First-principles data

Compound  Space group  Case  experimental value  Theory  Remark  Result
intermetallic WMoCr  I4mm  -  -  DFT-r2SCAN  -  absolute value of the spin moment μ$_S$ at the W site (SOC included) 0.23 Bohr magnetons; absolute value of the spin moment μ$_S$ at the Mo site (SOC included) 0.28 Bohr magnetons; absolute value of the spin moment μ$_S$ at the Cr site (SOC included) 0.63 Bohr magnetons
PdZn3  Pmmn  -  -  DFT-r2SCAN  -  EFG V$_{zz}$ (Pd) -2.43 ×10²¹ V/m²; Pd-site field-gradient asymmetry parameter 0.44; absolute value of the nuclear quadrupole coupling constant of palladium 38.7 MHz; frequency of the uppermost Pd NQR line 11.2 MHz
TiMo7  P4/mmm  (312) surface  -  DFT-r2SCAN  -  specific surface energy 3.1 J m⁻²
ZrTiAs2  P63mc  -  -  DFT-PBEsol  -  lowest ω$_{opt}$(Γ) (< 0 if imaginary) 103.0 1/cm
Hf$_3$AlN(001)/cubic CdSe(110) interface  -  -  -  r²SCAN+rVV10  -  minimum distance across the interface d$_{min}$ 2.64 angstrom; dipole potential step across the interface -0.93 eV
lanthanum platinum nitride LaPtN  P4$_2$/mmc  -  -  DFT-PBEsol  -  bulk elastic modulus 140 GPa
intermetallic Nb$_2$Co$_3$Cu  R$\bar{3}$m  neutral cobalt vacancy, supercell size: 24 atoms, reference: pure elements  -  DFT-HSE06  doubtful: it includes the strain energy of another functional's geometry  E$_f$ -6.9 eV
intermetallic La$_{12}$MgCo$_6$  Im$\bar{3}$  -  -  DFT-r2SCAN  -  Co-site field-gradient asymmetry parameter 0.02; absolute value of the nuclear quadrupole coupling constant of cobalt 37.0 MHz; frequency of the uppermost Co NQR line 7.92 MHz
cubic Laves phase Al$_2$La  -  substitutional tin on the aluminum site, substitution level 1/32  -  PET-OMat-S (machine-learned potential)  -  substitution energy 0.0 eV
Cu2HgSnTe3S  Cm  electrons  -  r²SCAN with spin–orbit coupling  The undoped crystal's own electrons and holes change the coefficient by 10 μV/K or more up to 10¹⁹ per cm³ at 300 K, up to 10¹⁹ at 600 K and up to 10²⁰ at 900 K, and the second set's often at heavier doping and lower temperature too. Those values, of which some even have their sign reversed, hang on the overlap, and on giving electrons and holes the same relaxation time. r2SCAN can close a real gap. HSE06 gives these bands a gap of 0.25 eV  Seebeck coefficient at 600 K and a carrier concentration of 1e+18 cm⁻³ -12 uV/K; Seebeck coefficient at 600 K and a carrier concentration of 1e+19 cm⁻³ -23 uV/K; Seebeck coefficient at 600 K and a carrier concentration of 1e+20 cm⁻³ -76 uV/K
scandium telluride Sc$_2$Te$_3$  Fddd  hydrogen interstitial defect, at the chemical potential limit most favorable to the defect  -  r²SCAN+rVV10 with HSE06 band edges  -  ΔH$_f$ (E$_F$ = E$_{VBM}$ + E$_g$/2) 1.77 eV
alpha-quartz GeO$_2$  -  -  density 4.2797 g/cm³ (quartz form, X-ray), cohesive energy 4.9094 eV per atom (hexagonal, 0 K)  DFT-r2SCAN  -  density ρ 4.26 g/cc; E$_{hull}$ (compound itself excluded from the hull) 58 meV atom⁻¹; cohesive energy per atom 4.95 eV/atom